Calculated properties

crystal & space group & functional & frequency of the lowest Γ-point optical mode (negative values denote imaginary frequencies) [1/cm] \\
\hline
NiAgIr6 & P4/mmm & HSE06 & 70.78 \\